Computed values

Crystal  Symmetry  Theory  Remark  Net magnetic moment [μB per formula unit]
monoclinic Ni2Ti2O7  C2/m  PBE+U  -  0.00
monoclinic IrOF3  Cc  r²SCAN  -  0.00
rhombohedral MnCo2Al4  R-3m  HSE06  not the ground state  3.50
hexagonal Re3Ni3IrPt  P-6m2  r²SCAN  -  0.00